Computed values

Compound  Space group  Theory  Result
AlMo3  P4/mmm  PET-MAD-S 1.6 (machine-learned potential)  conventional cell volume 61.08 Å³; number of atoms in the cell 4
K2YBiSe3S  Pm  PET-OMat-S (machine-learned potential)  unit cell volume 237.2 Å³; number of atoms in the cell 8
antifluorite Li2S  -  PET-OMat-S (machine-learned potential)  unit cell volume 184.9 Å³; number of atoms in the cell 12
AcMgZn2  Fm-3m  r2SCAN  unit cell volume (16 atoms) 386.7 Å³
antifluorite Li2Te  Fm-3m  r2SCAN  unit cell volume (12 atoms) 274.0 Å³
Co3NiB4  Cm  PBEsol  unit cell volume 122.1 Å³; number of atoms in the cell 16
Nb4SSe6Te  Cm  rev-vdW-DF2  unit cell volume (24 atoms) 538.6 Å³
Pb2Ge3SeTe4  Imm2  r2SCAN  unit-cell volume (Z = 2) 611.1 Å³; volume per atom 30.56 Å³